First-principles data

formula & symmetry & case & functional & bulk elastic modulus [GPa] & experiment \\
\hline
Al4PtNi3 & Im-3m, no. 229 & - & PET-OMAD-S (machine-learned potential) & 165 & - \\
ThCe & P4/nmm, no. 129 & without spin polarization & DFT (r2SCAN) & 45 & - \\
zinc-blende BeSe & F-43m, no. 216 & biaxial ε∥ = -0.75%, (001) plane & DFT (PBEsol) & 83 & unstrained BeSe (F-43m): bulk modulus 92.2 GPa \\
TiFeCoGe & P4/nmm & - & DFT (r2SCAN) & 176 & - \\